Computed values

Q: What does MACE-MPA-0 (machine-learned potential) give for Se6 Ti1 Zr2 in P-3m1, no. 164?
A: The volume of the conventional unit cell is 193.8 Å³ and the number of atoms in the cell is 9.

Task: estimate the r²SCAN+D3(BJ) result for Bi4S3SeTe2 in R3m.
Answer: volume of the conventional unit cell (hexagonal axes) 877.4 Å³, number of formula units Z 3 and volume per atom 29.25 Å³

Task: estimate the DFT (PBEsol) result for Ag6InSb in I4/mmm.
Answer: volume of the conventional unit cell (Z = 2) 296.4 Å³

Q: What does PET-OMat-S (machine-learned potential) give for As1 Ga8 N7 in P3m1, no. 156?
A: The volume of the conventional unit cell (Z = 1) is 207.6 Å³ and the volume per atom is 12.98 Å³.

Task: estimate the DFT (PBEsol) result for Co3 Fe5 Pd2 in C2/m, no. 12.
Answer: volume of the conventional unit cell (20 atoms) 237.5 Å³ and volume per atom 11.88 Å³

Q: What does r2SCAN meta-GGA give for Cu2 Mo1 Ni4 Pb1 in I-4m2, no. 119?
A: The volume of the conventional unit cell is 448.0 Å³ and the number of atoms in the cell is 32.

Task: estimate the r2SCAN meta-GGA result for Hg1 O8 Sr4 Zn3 in R-3m, no. 166.
Answer: volume of the conventional unit cell (hexagonal axes) 927.2 Å³, number of formula units Z 3 and volume per atom 19.32 Å³

Q: What does PET-MAD-S 1.6+D3(BJ) (machine-learned potential) give for MgScSe2I in I-4m2?
A: The volume of the conventional unit cell is 290.0 Å³ and the number of formula units Z is 2.

Q: What does DFT (PBEsol) give for B5 N3 P2 in Cm, no. 8?
A: The volume of the conventional unit cell (Z = 2) is 198.2 Å³.

Q: What does rev-vdW-DF2 give for Hf1 In1 S1 in P4/nmm, no. 129?
A: The volume of the conventional unit cell (6 atoms) is 120.1 Å³.

Task: estimate the r2SCAN meta-GGA result for Bi1 I6 K1 Sr1 in P312, no. 149.
Answer: volume of the conventional unit cell 440.1 Å³ and number of atoms in the cell 9

Q: What does MACE-MPA-0 (machine-learned potential) give for Ca1 O9 Sr2 Ti3 in Cmmm, no. 65?
A: The volume of the conventional unit cell is 362.9 Å³ and the number of atoms in the cell is 30.

Q: What does r²SCAN+SOC give for Ga1 Ge1 In1 N4 Zn1 in Pm, no. 6?
A: The volume of the conventional unit cell (8 atoms) is 99.29 Å³.

Task: estimate the LDA+SOC result for Au1 Mg1 Zn2 in P4/mmm, no. 123.
Answer: volume of the conventional unit cell 60.46 Å³ and number of formula units Z 1

Q: What does PET-OMAD-S (machine-learned potential) give for Hf1 Si4 Ti3 in Pm, no. 6?
A: The volume of the conventional unit cell is 120.8 Å³ and the number of formula units Z is 1.

Task: estimate the r2SCAN meta-GGA result for α-diplatinum silicide.
Answer: volume of the conventional unit cell 92.64 Å³ and number of formula units Z 2